Simulation summary

- SrZnC₂O₆ (R3̄, #148): r2SCAN total magnetic moment per atom 0.00 μ_B/atom
- Ga₂AgTi (P4/mmm, #123): PET-OMAD-S (machine-learned potential) lowest zone-centre optic mode frequency (negative when imaginary) 108.6 cm-1